Computed values

Calculations on MoSi2-type AlAu₂ with GGA-PBEsol yield a lowest zone-center optical phonon frequency (negative if imaginary) of 91.57 1/cm.